RbLi₂YCl₆ (R3̄, no. 148) / SevenNet-l3i5 (machine-learned potential) / conventional cell volume (hexagonal axes) 908.2 Å³ / number of formula units Z 3
Pd3Au4 (Immm) / MACE-MPA-0 (machine-learned potential) / conventional cell volume 236.3 Å³ / number of atoms in the cell 14
CsMnS2 (I-42d) / r2SCAN+rVV10 / conventional cell volume 452.5 Å³ / number of atoms in the cell 16
ordered Ta₀.₅Nb₀.₅O₂ (Cmmm, no. 65) / LDA / conventional cell volume 137.4 Å³ / number of atoms in the cell 12